Computed values

Calculations on an Alᵢ center in tetragonal InAlSb₂ (space group No. 122) (in the growth that favours it most) with r²SCAN+rVV10 with HSE06 band edges yield a formation energy with Fermi level at valence band top (charge +3) of 1.90 eV, a formation energy with Fermi level at valence band top (charge +2) of 1.65 eV and a formation energy with Fermi level at valence band top (charge 0) of 2.80 eV.
With r²SCAN with HSE06 band edges, we obtain for interstitial Cu in alpha-B (space group R-3m) (in the growth that favours it most) (remark: further charges may be stable) a formation energy with Fermi level at valence band top (charge +1) of 1.08 eV.
With r²SCAN with HSE06 band edges, we obtain for O vacancy in Ca3WO6 (space group P21/c) (site 4e at 0.17 0.18 0.45, in the growth that favours it most) (remark: further charges may be stable) a formation energy with Fermi level at valence band top (charge +2) of -5.19 eV, a formation energy with Fermi level at valence band top (charge +1) of -1.41 eV and a formation energy with Fermi level at valence band top (charge 0) of 2.65 eV.
With r²SCAN with HSE06 band edges, we obtain for Cu on Ba's site in tetragonal BaTiO3 (space group P4mm) (in the growth that favours it most) (remark: By its imaginary polar vibration the perfect crystal would distort at 0 K, and these numbers are for the undistorted form) a formation energy with Fermi level at valence band top (charge +1) of -0.26 eV, a formation energy with Fermi level at valence band top (charge 0) of 1.11 eV and a formation energy with Fermi level at valence band top (charge -1) of 3.72 eV.
With r²SCAN with HSE06 band edges, we obtain for a Siᵢ center in polar orthorhombic HfO₂ (space group No. 29) (in the growth that favours it most) a formation energy with Fermi level at valence band top (charge -3) of 21.74 eV and a formation energy with Fermi level at valence band top (charge -4) of 26.44 eV.
With r²SCAN with HSE06 band edges, we obtain for a Hᵢ center in rhombohedral SrCaF₄ (space group No. 166) (in the growth that favours it most) a formation energy with Fermi level at valence band top (charge +1) of -3.21 eV, a formation energy with Fermi level at valence band top (charge 0) of 3.12 eV and a formation energy with Fermi level at valence band top (charge -1) of 8.54 eV.
With r²SCAN with HSE06 band edges, we obtain for a C_P center in tetragonal Zn₂SnSiP₄ (space group No. 82) (in the growth that favours it most) a formation energy with Fermi level at valence band top (charge 0) of 2.87 eV and a formation energy with Fermi level at valence band top (charge -1) of 2.91 eV.
With r²SCAN with HSE06 band edges, we obtain for a Mg_La center in CaFe2O4-type BaLa₂O₄ (site 4c at 0.07 0.25 0.89, in the growth that favours it most) (remark: further charges may be stable) a formation energy with Fermi level at valence band top (charge +1) of 1.56 eV and a formation energy with Fermi level at valence band top (charge -1) of 3.32 eV.
With r²SCAN with HSE06 band edges, we obtain for N on S's site in rock-salt CdS (space group Fm-3m) (in the growth that favours it most) a formation energy with Fermi level at valence band top (charge +3) of 2.09 eV, a formation energy with Fermi level at valence band top (charge +2) of 1.61 eV, a formation energy with Fermi level at valence band top (charge 0) of 3.56 eV and a formation energy with Fermi level at valence band top (charge -1) of 4.22 eV.
With r²SCAN with HSE06 band edges, we obtain for a S_F center in monoclinic LiHo₃Ge₂O₈F₂ (space group No. 15) (in the growth that favours it most) (remark: further charges may be stable) a formation energy with Fermi level at valence band top (charge +3) of -4.74 eV, a formation energy with Fermi level at valence band top (charge +2) of -2.02 eV, a formation energy with Fermi level at valence band top (charge 0) of 2.56 eV and a formation energy with Fermi level at valence band top (charge -1) of 5.21 eV.
Calculations on C on O's site in Sc2Mo3O12 (space group Pbcn) (site 8d at 0.17 0.36 0.2, in the growth that favours it most) with r²SCAN with HSE06 band edges (remark: further charges may be stable) yield a formation energy with Fermi level at valence band top (charge +2) of -1.06 eV, a formation energy with Fermi level at valence band top (charge +1) of 2.28 eV, a formation energy with Fermi level at valence band top (charge 0) of 5.66 eV, a formation energy with Fermi level at valence band top (charge -1) of 9.32 eV and a formation energy with Fermi level at valence band top (charge -2) of 13.57 eV.
Calculations on a V_Hf center in tetragonal BaHfN₂ (space group No. 129) (in the growth that favours it most) with r²SCAN with HSE06 band edges yield a formation energy with Fermi level at valence band top (charge +4) of 4.61 eV, a formation energy with Fermi level at valence band top (charge +2) of 3.85 eV, a formation energy with Fermi level at valence band top (charge 0) of 5.43 eV and a formation energy with Fermi level at valence band top (charge -1) of 6.52 eV.